Simulation summary

Crystal & Symmetry & Functional & Result \\
\hline
GeNb$_{2}$O$_{6}$ & Cc, monoclinic & r2SCAN meta-GGA & mean Bader charge (Ge) 1.43 e; mean Bader charge (Nb) 2.87 e; mean Bader charge (O) -1.20 e \\
C$_{3}$H$_{5}$NO & P2$_{1}$/c, monoclinic & r2SCAN+rVV10 & mean Bader charge (C) 0.47 e; mean Bader charge (H) 0.24 e; mean Bader charge (O) -1.28 e; mean Bader charge (N) -1.35 e \\
Mg4Pd2CuAg & R-3m & r2SCAN meta-GGA & mean Bader charge (Mg) 1.57 e; mean Bader charge (Pd) -1.92 e; mean Bader charge (Cu) -1.20 e; mean Bader charge (Ag) -1.26 e \\
Ca2NiP & Amm2 & r2SCAN meta-GGA & mean Bader charge (Ca) 1.31 e; mean Bader charge (Ni) -1.03 e; mean Bader charge (P) -1.60 e \\